compound & symmetry & system & method & remark & result \\
\hline
WO3 (tungstic oxide) & Pbcn & substitutional sulfur impurity at the oxygen site, Wyckoff 8d, x = 0.22, y = 0.49, z = 0.01 & r2SCAN with HSE06 band edges & further charges may be stable & E(0/4+) - E_VBM 2.42 eV \\
TiO2 glass & - & substitutional gallium impurity at the titanium site, site-to-site average & DFT (r2SCAN) & the same calculation in HSE06 failed its lab check; a learned potential made the glass & E(-/0) - E_VBM 0.49 eV; E(2-/-) - E_VBM 2.92 eV; E(3-/2-) - E_VBM 3.08 eV; E(3-/-) - E_VBM 3.00 eV \\
Ag2BaGeSe4 & I222 & substitutional strontium impurity at the silver site & r2SCAN+rVV10 with HSE06 band edges & further charges may be stable & E(-/+) - E_VBM 0.78 eV; E_CBM - E(-/+) 0.14 eV \\
inverse spinel Zn2SnO4 & Imma & F on O's site, site 8h at 0 0.02 0.23 & hybrid DFT (HSE06) & - & E(0/+) - E_VBM 2.79 eV; E_CBM - E(0/+) 0.03 eV \\
rocksalt barium monoxide & Fm-3m & substitutional nitrogen impurity at the oxygen site & r2SCAN with HSE06 band edges & - & E(-/0) - E_VBM 2.20 eV; E_CBM - E(-/0) 1.12 eV \\
wurtzite aluminium nitride & P6_3mc & substitutional scandium impurity at the aluminum site & hybrid DFT (HSE06) & at or just beyond a band edge in HSE06 & E(-/0) - E_VBM 5.73 eV; E_CBM - E(-/0) -0.14 eV \\
Cd4MgS5 & R3m & hydrogen in an interstitial position & r2SCAN+rVV10 with HSE06 band edges & - & E(-/+) - E_VBM 1.82 eV; E_CBM - E(-/+) 0.56 eV \\
zincblende beryllium sulphide & F-43m & substitutional lithium impurity at the beryllium site & DD-RSH-CAM & further charges may be stable & E(0/+) - E_VBM 0.30 eV; E_CBM - E(0/+) 4.40 eV; E(-/0) - E_VBM 0.88 eV; E_CBM - E(-/0) 3.82 eV \\
BeZn3Se4 & P-43m & substitutional nitrogen impurity at the selenium site & r2SCAN with HSE06 band edges & - & E(-/0) - E_VBM 0.15 eV; E_CBM - E(-/0) 2.84 eV \\
Ba3AlB3O9 & R-3 & missing oxygen atom, 18f site at (0.04, 0.14, 0.38) & DD-RSH-CAM & - & E(0/2+) - E_VBM 5.51 eV; E_CBM - E(0/2+) 2.76 eV; E(-/0) - E_VBM 7.15 eV; E_CBM - E(-/0) 1.11 eV; E(2-/-) - E_VBM 7.59 eV; E_CBM - E(2-/-) 0.67 eV \\
h-BN & P63/mmc & Be on B's site next to Mg on B's site & hybrid DFT (HSE06) & Be_B–Mg_B(-1) has rearranged away from the named sites; Be_B–Mg_B(-2) has rearranged away from the named sites & E(2-/-) - E_VBM 2.56 eV; E_CBM - E(2-/-) 2.99 eV \\
BaSnF6 (barium hexafluorostannate) & R-3 & hydrogen in an interstitial position & r2SCAN with HSE06 band edges & - & E(-/+) - E_VBM 6.13 eV; E_CBM - E(-/+) 1.71 eV \\
alpha-aluminium oxide & R-3c & lanthanum–vacancy complex (La_Al–v_Al) & DFT (r2SCAN) & La_Al–v_Al(+2) can rearrange into a lower defect; the host may rearrange around La_Al–v_Al(+2); La_Al–v_Al(0) can rearrange into a lower defect; the host may rearrange around La_Al–v_Al(0); La_Al–v_Al can rearrange into a lower defect & E(0/2+) - E_VBM -0.14 eV \\
WMoO6 & Amm2 & Cl on O's site, site 4e at 0.5 0.24 0.34 & DD-RSH-CAM & further charges may be stable & E(0/+) - E_VBM 2.82 eV; E_CBM - E(0/+) 0.82 eV \\
corundum-type indium sesquioxide & R-3c & substitutional chlorine impurity at the oxygen site & hybrid DFT (HSE06) & - & E(0/+) - E_VBM 2.72 eV; E_CBM - E(0/+) 0.02 eV \\
Al3InN4 & Cm & nitrogen self-interstitial & hybrid DFT (HSE06) & - & E(+/2+) - E_VBM 0.29 eV; E_CBM - E(+/2+) 3.21 eV; E(0/+) - E_VBM 1.67 eV; E_CBM - E(0/+) 1.83 eV; E(-/0) - E_VBM 2.38 eV; E_CBM - E(-/0) 1.12 eV \\
BaZn(CO3)F2 & P63/m & N on O's site & DD-RSH-CAM & - & E(-/0) - E_VBM 4.77 eV; E_CBM - E(-/0) 5.11 eV \\
AlIn3Sb4 & I-42m & antimony self-interstitial & r2SCAN+rVV10 with HSE06 band edges & - & E(0/+) - E_VBM 0.50 eV; E_CBM - E(0/+) 0.33 eV; E(-/0) - E_VBM 0.81 eV; E_CBM - E(-/0) 0.02 eV \\
InLa3O6 & Cmc2_1 & lanthanum self-interstitial & r2SCAN with HSE06 band edges & further charges may be stable & E(+/3+) - E_VBM 2.92 eV; E_CBM - E(+/3+) 1.36 eV \\
Zn7MgO8 & Cm & missing oxygen atom, 2a site at (0.28, 0, 0.67) & hybrid DFT (HSE06) & further charges may be stable & E(0/2+) - E_VBM 1.67 eV; E_CBM - E(0/2+) 1.14 eV \\
Bi2Te4O11 & P2_1/c & substitutional nitrogen impurity at the oxygen site, atomic position 4e: 0.37, 0.52, 0.04 & hybrid DFT (HSE06) & - & E(2+/3+) - E_VBM 0.81 eV; E_CBM - E(2+/3+) 3.26 eV \\
amorphous Sc2O3 & - & interstitial Cu, mean over sites & hybrid DFT (HSE06) & this method failed its lab check; a learned potential made the glass & E(+/2+) - E_VBM 2.23 eV; E_CBM - E(+/2+) 3.25 eV; E(0/+) - E_VBM 4.52 eV; E_CBM - E(0/+) 0.97 eV \\
cubic Ti3Zn2O8 & - & missing zinc atom & hybrid DFT (HSE06) & further charges may be stable & E(2-/2+) - E_VBM 1.56 eV; E_CBM - E(2-/2+) 2.85 eV \\
ZrS2 & R-3m & Zr vacancy & hybrid DFT (HSE06) & - & E(2-/0) - E_VBM 1.33 eV; E_CBM - E(2-/0) 0.30 eV \\
lithium niobite (LiNbO2) & - & missing oxygen atom & r2SCAN with HSE06 band edges & - & E(-/0) - E_VBM 1.65 eV; E_CBM - E(-/0) 0.75 eV; E(2-/-) - E_VBM 2.16 eV; E_CBM - E(2-/-) 0.24 eV \\
AgHg2AlS4 & I-42m & Hg on Al's site & r2SCAN with HSE06 band edges & - & E(0/+) - E_VBM 0.36 eV; E_CBM - E(0/+) 1.20 eV; E(-/0) - E_VBM 0.69 eV; E_CBM - E(-/0) 0.88 eV \\
Hf2Si2N2O5 glass & - & missing nitrogen atom, site-to-site average & DFT (r2SCAN) & the same calculation in HSE06 failed its lab check in oxides; a learned potential made the glass & E(+/2+) - E_VBM 1.30 eV \\
YB3O6 (yttrium metaborate) & Ibam & substitutional silicon impurity at the boron site, 8j site at (0.12, 0.31, 0) & r2SCAN with HSE06 band edges & - & E(-/+) - E_VBM 4.47 eV; E_CBM - E(-/+) 2.46 eV \\
C-type dysprosium(III) oxide & - & substitutional promethium impurity at the dysprosium site, Wyckoff 24d, x = 0.28, y = 0, z = 0.25 & r2SCAN with HSE06 band edges & 4f levels left out & E(-/0) - E_VBM 5.32 eV; E_CBM - E(-/0) 0.16 eV \\
zircon-type hafnium orthosilicate & - & oxygen divacancy (v_O–v_O) & PBE0 & - & E(2+/4+) - E_VBM 3.69 eV; E(+/2+) - E_VBM 3.78 eV; E(0/+) - E_VBM 4.48 eV; E(2-/0) - E_VBM 6.52 eV; E(3-/2-) - E_VBM 7.00 eV; E(4-/3-) - E_VBM 7.26 eV \\
Bi4Au3Y3 & I-43d & missing yttrium atom & r2SCAN+rVV10 with HSE06 band edges & further charges may be stable & E(-/0) - E_VBM 0.12 eV; E_CBM - E(-/0) 0.63 eV; E(3-/-) - E_VBM 0.30 eV; E_CBM - E(3-/-) 0.44 eV \\
Li2GeO3 (lithium metagermanate) & Cmc2_1 & substitutional aluminum impurity at the germanium site & hybrid DFT (HSE06) & - & E(0/+) - E_VBM 0.97 eV; E_CBM - E(0/+) 4.70 eV; E(-/0) - E_VBM 1.64 eV; E_CBM - E(-/0) 4.03 eV \\